Computed values

Task: estimate the r2SCAN+DMFT at 600 K with a fixed double counting result for TbFeSi in P4/nmm (remark: with mostly assumed scattering).
Answer: paramagnetic-state electron thermal conductivity at 600 K from dynamical mean-field theory 16.2 W/(m K)